First-principles data

According to r²SCAN+rVV10 shifted to the HSE06 gap, AgPuTe2 (space group P-421m) has a calculated absorption onset relative to the band gap of 0.27 eV, a photon energy hν at the 10 per micron onset of direct absorption of 1.72 eV, a direct optical absorption coefficient α at λ = 589 nm of 22 per μm and an ideal PCE at 0.5 μm absorber thickness (direct transitions only) of 25.5 %.